Computed values

| crystal | space group | method | remark | result |
|---|---|---|---|---|
| PdCuSn4 | I4/mcm, no. 140 | r2SCAN | - | distance to the convex hull 125 meV per atom; crystal binding energy relative to isolated atoms 3.55 eV atom⁻¹; density of states at the Fermi level 0.36 per eV per atom; band value of the electronic specific heat coefficient 5.04 mJ/(mol K²); density 8.39 g/cc; heat of formation with spin-orbit effects included -0.038 eV atom⁻¹ |
| La3MgIr2 | Ibam | r2SCAN | - | distance to the convex hull 7 meV per atom; crystal binding energy relative to isolated atoms 5.29 eV atom⁻¹; density of states at the Fermi level 0.56 per eV per atom; band value of the electronic specific heat coefficient 7.98 mJ/(mol K²); density 8.10 g/cc; heat of formation with spin-orbit effects included -0.638 eV atom⁻¹ |
| CuSn with 1/10 substitution of Cu atoms by Fe and 3/10 substitution of Sn atoms by Zn | - | r2SCAN | it fails the test of stability | excess volume relative to the pure elements 0.04 %; formation enthalpy ΔH_f 0.0528 eV/atom; E(compound) − E(competing phases) 0.1196 eV/atom |
| Pb3SbF9 | P4/nmm | a learned potential, harmonic, at constant volume, without any electrons' part, on a structure that the potential relaxed and DFT didn't | - | harmonic heat capacity at 298 K by a learned potential 296 J/(mol K) |